r2SCAN+rVV10 run on K₄U₃HfS₈ in R-3m, no. 166 finished: calculated fundamental gap including spin–orbit effects = 0.00 eV
r2SCAN+rVV10, against HSE06's band edges run on TiS3 in P21/m, interstitial Zn finished: donor transition level below the conduction band minimum = 0.79 eV, ionization energy of the deepest defect level, measured from the nearer band edge = 0.30 eV
r²SCAN run on CaZr3Rh4 in R-3m finished: optical dielectric constant (real part, 633 nm) = 0.00, ε″(633 nm) = 15
vdW-DF-cx run on NaCuC₂ in P4/mmm, no. 123, -1% (110) biaxial strain finished: calculated band gap Eg = 0.97 eV
r²SCAN run on Mg₅Sn₂ in Cmcm, no. 63 finished: enthalpy of formation = -0.14 eV atom⁻¹
r²SCAN run on LaCdPO in R-3m finished: mh (∥ ab) = 0.44 m₀, effective mass of holes in the c direction = 3.0 m₀
r2SCAN with HSE06 band edges run on SiO₂ covered by Pt₃Re (remark: a learned potential made the glass; doubtful) finished: p-type Schottky barrier height = 4.26 eV
r²SCAN run on Y₃Co₄Ga₂ in C2/m, no. 12 finished: average volume per atom = 18.3 Å³/atom
r²SCAN run on Pd8Bi2Sb in C2/m finished: imaginary part of the interband dielectric function at 0.5 eV = 67, imaginary part of the interband dielectric function at 0.75 eV = 52, imaginary part of the interband dielectric function at 1 eV = 43, imaginary part of the interband dielectric function at 1.25 eV = 33, imaginary part of the interband dielectric function at 1.5 eV = 26, imaginary part of the interband dielectric function at 2 eV = 18
vdW-DF-cx run on Sr₂Ir₃Ag in R-3m, no. 166 finished: electronic DOS in a window of about ±0.2 eV centered on the Fermi energy = 1.036 states/eV per atom
HSE06 run on C₄H₁₀Cl₂FeN₂ in C2/c, no. 15 finished: ε_inf = 2.67, refractive index = 1.63, refractive index anisotropy (Δn) = 0.063, reflectance R (hν < Eg) = 0.058, electronic polarisability = 16.3 Å³ per formula unit
r²SCAN run on W₆MoCr in Cmmm, no. 65 finished: Mo-site Vzz = 2.20 ×10²¹ V/m², electric field gradient asymmetry η at the molybdenum nucleus = 0.07, modulus of the molybdenum nuclear quadrupole coupling e²Qq/h = 1.17 MHz, highest ν_NQR(Mo) = 0.351 MHz, Cr-site Vzz = -0.17 ×10²¹ V/m², electric field gradient asymmetry η at the chromium nucleus = 0.04
r2SCAN+U run on TiVO₄ in C2/m, no. 12, (110)-oriented surface, O termination above O and V, from the bulk band edges finished: surface ionization potential (IP) = 5.94 eV
r²SCAN run on Ti₄V₂Zn₃C₃ in C2/c, no. 15 finished: Fermi-level DOS projected onto Ti 3d orbitals (per eV per Ti atom) = 0.73, Fermi-level DOS projected onto V 3d orbitals (per eV per V atom) = 0.79, Fermi-level DOS projected onto Zn 3d orbitals (per eV per Zn atom) = 0.016, Fermi-level DOS projected onto C 2p orbitals (per eV per C atom) = 0.056
r²SCAN run on B2 RhGa finished: average Bader volume of Rh = 16.2 Å3, average Bader volume of Ga = 10.8 Å3
r2SCAN+rVV10 run on zinc-blende indium bismuthide finished: G = 16.4 GPa, E-modulus = 42.9 GPa, Poisson ratio (ν) = 0.31, ρ_calc = 7.11 g/cm^3, hydrostatic bulk modulus = 38.3 GPa, Ranganathan–Ostoja-Starzewski anisotropy index = 0.74